DFT results

Calculations on electrons in Cu2HgGeSeS3 in Cm with HSE06 + spin-orbit coupling yield a maximum PF/τ at 300 K of 1.4 ×10¹⁰ W/(m K² s), a maximum PF/τ at 600 K of 6.3 ×10¹⁰ W/(m K² s) and a maximum PF/τ at 900 K of 15 ×10¹⁰ W/(m K² s).